At the PET-MAD-S 1.6 (machine-learned potential) level, NaCl-type lutetium nitride shows a unit-cell volume of 104.7 Å³ and a number of atoms in the cell of 8.

At the GGA-PBE level, weissbergite (thallium antimony sulfide) [P$\bar{1}$, no. 2] shows a unit-cell volume of 471.7 Å³, a number of formula units Z of 4 and a volume per atom of 29.48 Å³.